tetragonal RuSi [P4/nmm] was studied in DFT-r2SCAN, where its lowest optical phonon frequency at Γ (imaginary shown as negative) equals 148.0 1/cm, its average linear CTE at 300 K equals 5.910 ppm/°C, its mean Gruneisen parameter ⟨γ⟩ (300 K) equals 1.387, its Cp (300 K) equals 43.82 J/(mol K) and its absolute entropy at 298.15 K equals 47.16 J/(mol K). Cu3AsSe3S [Cm] was studied in r²SCAN, quasi-harmonic to first order, at constant pressure, with the electrons' part, if any, where its heat capacity at constant pressure at 300 K (r2SCAN) equals 193.6 J/(mol K). Within PBEsol+DMFT, orthorhombic NiInSn [Ima2] is found to have an electronic specific heat coefficient C$_{el}$/T of 4.191 mJ/(mol K²). In experiments on Ni2Si (Pnma), the heat capacity is 16.8 cal/(mol K) (293 K). Within DFT-r2SCAN, orthorhombic Ni$_{2}$Si is found to have a molar heat capacity at constant volume at 50 K of 10.5 J/(mol K), a molar heat capacity at constant volume at 100 K of 33.6 J/(mol K), a molar heat capacity at constant volume at 200 K of 57.6 J/(mol K), a molar heat capacity at constant volume at 298 K of 66.0 J/(mol K), a molar heat capacity at constant volume at 600 K of 72.6 J/(mol K) and a molar heat capacity at constant volume at 1000 K of 74.1 J/(mol K). Within a learned potential, harmonic, on a structure that the potential relaxed and DFT didn't, orthorhombic Ta$_{2}$Co$_{2}$CuGe [Cmcm] (element: Ge) is found to have a MLIP ratio of the top to the bottom of the first phonon gap (1 if gapless) of 1, a vibrational zero-point energy calculated with a machine learning force field of 32.2 meV/atom, a MLIP vibrational entropy S$_{vib}$ at 298 K of 196.8 J/(mol K), a Ge phonon band center (MLIP) of 200 1/cm and an rms displacement of Ge along one axis at 298 K from a machine-learned potential of 0.067 Å. Within r²SCAN+rVV10, rhombohedral C$_{2}$H$_{3}$O$_{3}$PPb [R-3] is found to have a 50 K vibrational entropy of 26 J/(mol K), a 100 K vibrational entropy of 65 J/(mol K), a 200 K vibrational entropy of 127 J/(mol K), a 298 K vibrational entropy of 175 J/(mol K), a 600 K vibrational entropy of 287 J/(mol K) and a 1000 K vibrational entropy of 388 J/(mol K). Sc2VMoGa2 [P-4m2] was studied in PBEsol+DMFT, where its electronic specific heat coefficient C$_{el}$/T equals 21.990 mJ/(mol K²). RbAuAl2Te4 [C2/c] (temperature: 300) was studied in self-consistent phonons (a learned potential corrected by r²SCAN, on DFT's structure as the potential relaxed it when warm), where its SCPH phonon entropy S$_{ph}$(300 K) from an ML potential with an r²SCAN correction equals 358.4 J/(mol K), its dynamical stabilization temperature (SCPH, r2SCAN-corrected potential) equals 0.0 K and its σ^A (300 K, SCPH, r2SCAN-corrected MLIP, no zero-point motion) equals 0.25. In the lab, Zr5Si4 (P41212) shows a density of 5.682 g/cm³ (X-ray). Within DFT-r2SCAN, alpha-Zr$_{5}$Si$_{4}$ is found to have an E above hull of 0.0 meV/atom, a cohesion energy of 6.19 eV per atom, a DOS(E$_{F}$) of 0.52 per eV per atom, a γ$_{bare}$ of 10.98 mJ/(mol K²) and a density ρ of 5.67 g/cm^3. Within r²SCAN, harmonic, at constant volume, orthorhombic Fe$_{6}$GaAl [Cmmm] is found to have a harmonic vibrational heat capacity at 298 K calculated with r2SCAN of 180.0 J/(mol K). Within r²SCAN+rVV10, monoclinic FeNb$_{2}$S$_{6}$ [C2/m] is found to have an E above hull of 75 meV/atom, a cohesion energy of 5.04 eV per atom, a DOS(E$_{F}$) of 0.17 per eV per atom, a γ$_{bare}$ of 3.51 mJ/(mol K²) and a density ρ of 4.17 g/cm^3. When PbTiO3 (distorted CaTiO3 type, P4mm) is measured, the standard entropy is 26.75 cal/(mol K) (298 K). Within r²SCAN, harmonic, PbTiO3 [P2/c] is found to have a band-edge frequency ratio f$_{upper}$/f$_{lower}$ of the first phononic bandgap calculated with r2SCAN (1 if no gap exists) of 1.32, a DFT-r2SCAN zero point energy of 59.0 meV/atom and a r2SCAN vibrational entropy at 298 K of 132.5 J/(mol K). Within PBEsol+DMFT, orthorhombic Sc$_{2}$NiGa$_{2}$ [Amm2] is found to have an electronic specific heat coefficient C$_{el}$/T of 8.315 mJ/(mol K²). SrCaNi2Zn [Imm2] was studied in PBEsol+DMFT, where its electronic specific heat coefficient C$_{el}$/T equals 7.720 mJ/(mol K²). Within DFT-r2SCAN, BaPdPtSn2 [P4/nmm] is found to have an E above hull of 0.0 meV/atom, a cohesion energy of 4.50 eV per atom, a DOS(E$_{F}$) of 0.51 per eV per atom, a γ$_{bare}$ of 6.00 mJ/(mol K²), a density ρ of 9.24 g/cm^3 and a formation energy with SOC of -0.814 eV per atom. cubic MgCuAgAu [F-43m] was studied in DFT-r2SCAN, where its E above hull equals 91 meV/atom, its cohesion energy equals 3.19 eV per atom, its DOS(E$_{F}$) equals 0.28 per eV per atom, its γ$_{bare}$ equals 2.68 mJ/(mol K²), its density ρ equals 10.32 g/cm^3 and its formation energy with SOC equals -0.221 eV per atom. orthorhombic Mg$_{3}$RhGa$_{2}$ [Immm] (+1% strain applied along the [100] axis) was studied in PBEsol+DMFT, where its electronic specific heat coefficient C$_{el}$/T equals 6.420 mJ/(mol K²). hexagonal Cs$_{3}$Fe$_{2}$F$_{9}$ [P6$_{3}$/mmc] was studied in r²SCAN+U, where its 50 K vibrational entropy equals 71 J/(mol K), its 100 K vibrational entropy equals 175 J/(mol K), its 200 K vibrational entropy equals 337 J/(mol K), its 298 K vibrational entropy equals 454 J/(mol K), its 600 K vibrational entropy equals 680 J/(mol K) and its 1000 K vibrational entropy equals 855 J/(mol K). Within DFT-r2SCAN, Al2GeO [I-42d] is found to have an E above hull of 376 meV/atom, a cohesion energy of 4.48 eV per atom, a DOS(E$_{F}$) of 0.05 per eV per atom, a γ$_{bare}$ of 0.52 mJ/(mol K²) and a density ρ of 3.76 g/cm^3. Measurements on NiHg (AuCu (L1_0) type, P4/mmm) find a density of 15.4 g/cm³ (X-ray density, X-ray diffraction). cubic NiHg [Pm-3m] was studied in DFT-r2SCAN, where its E above hull equals 234 meV/atom, its cohesion energy equals 2.33 eV per atom, its DOS(E$_{F}$) equals 0.58 per eV per atom, its γ$_{bare}$ equals 2.74 mJ/(mol K²), its density ρ equals 14.3 g/cm^3 and its formation energy with SOC equals 0.174 eV per atom. Measurements on TiP2 (phase not stated) find a density of 4.272 g/cm³ (X-ray). Within DFT-r2SCAN, tetragonal TiP$_{2}$ [P4/nmm] is found to have an E above hull of 46 meV/atom, a cohesion energy of 4.66 eV per atom, a DOS(E$_{F}$) of 0.40 per eV per atom, a γ$_{bare}$ of 2.85 mJ/(mol K²) and a density ρ of 4.26 g/cm^3. Pr3Co4Sn13 [Pm-3n] was studied in DFT-r2SCAN (remark: 4f levels left out), where its E above hull equals 35 meV/atom, its DOS(E$_{F}$) equals 0.36 per eV per atom, its γ$_{bare}$ equals 17.0 mJ/(mol K²), its density ρ equals 8.26 g/cm^3 and its formation energy with SOC equals -0.280 eV per atom. Within DFT-r2SCAN, orthorhombic Ba$_{2}$CuSi$_{3}$ [Fmmm] is found to have an E above hull of 0.0 meV/atom, a cohesion energy of 4.16 eV per atom, a DOS(E$_{F}$) of 0.17 per eV per atom, a γ$_{bare}$ of 2.40 mJ/(mol K²) and a density ρ of 4.63 g/cm^3. Within DFT-r2SCAN, orthorhombic YZr$_{2}$Pb [Cmcm] is found to have an E above hull of 0.0 meV/atom, a cohesion energy of 5.03 eV per atom, a DOS(E$_{F}$) of 0.45 per eV per atom, a γ$_{bare}$ of 4.20 mJ/(mol K²), a density ρ of 7.57 g/cm^3 and a formation energy with SOC of -0.460 eV per atom. Within DFT-r2SCAN, hexagonal Ca$_{3}$RhIn$_{3}$Sn$_{2}$ [P-62m] is found to have an E above hull of 30 meV/atom, a cohesion energy of 3.46 eV per atom, a DOS(E$_{F}$) of 0.63 per eV per atom, a γ$_{bare}$ of 13.32 mJ/(mol K²), a density ρ of 5.92 g/cm^3 and a formation energy with SOC of -0.637 eV per atom. Within DFT-r2SCAN, LaMg6Si2 [P4/mmm] is found to have an E above hull of 16 meV/atom, a cohesion energy of 2.89 eV per atom, a DOS(E$_{F}$) of 0.27 per eV per atom, a γ$_{bare}$ of 5.67 mJ/(mol K²) and a density ρ of 2.86 g/cm^3. Within PBEsol+DMFT, Zr4CoAg [P4/mmm] is found to have an electronic specific heat coefficient C$_{el}$/T of 19.368 mJ/(mol K²). orthorhombic Na$_{2}$CoS$_{2}$ [Ibam] was studied in DFT-r2SCAN, where its 50 K vibrational entropy equals 16.0 J/(mol K), its 100 K vibrational entropy equals 53.5 J/(mol K), its 200 K vibrational entropy equals 118.0 J/(mol K), its 298 K vibrational entropy equals 163.0 J/(mol K), its 600 K vibrational entropy equals 247.0 J/(mol K) and its 1000 K vibrational entropy equals 310.0 J/(mol K). Within r²SCAN+rVV10, monoclinic RhSe$_{4}$ [P2$_{1}$/c] is found to have an E above hull of 75 meV/atom, a cohesion energy of 3.60 eV per atom, a DOS(E$_{F}$) of 0.49 per eV per atom, a γ$_{bare}$ of 5.80 mJ/(mol K²) and a density ρ of 6.27 g/cm^3. monoclinic Zr$_{5}$Te [C2/m] was studied in DFT-r2SCAN, where its E above hull equals 132 meV/atom, its cohesion energy equals 5.37 eV per atom, its DOS(E$_{F}$) equals 0.93 per eV per atom, its γ$_{bare}$ equals 13.20 mJ/(mol K²), its density ρ equals 7.06 g/cm^3 and its formation energy with SOC equals -0.250 eV per atom. Within harmonic phonons (r²SCAN, with PBEsol+U's Born charges), monoclinic Mg$_{16}$Cr$_{7}$PN$_{24}$ [Pm] is found to have a band-edge frequency ratio f$_{upper}$/f$_{lower}$ of the first phononic bandgap calculated with r2SCAN (1 if no gap exists) of 1.02, a DFT-r2SCAN zero point energy of 81.1 meV/atom, a r2SCAN vibrational entropy at 298 K of 701 J/(mol K) and a harmonic vibrational heat capacity at 298 K calculated with r2SCAN of 830 J/(mol K). Within DFT-r2SCAN, cubic HfCrZn$_{4}$ [F-43m] is found to have an E above hull of 70 meV/atom, a cohesion energy of 2.75 eV per atom, a DOS(E$_{F}$) of 0.64 per eV per atom, a γ$_{bare}$ of 9.06 mJ/(mol K²), a density ρ of 9.14 g/cm^3 and a formation energy with SOC of -0.131 eV per atom.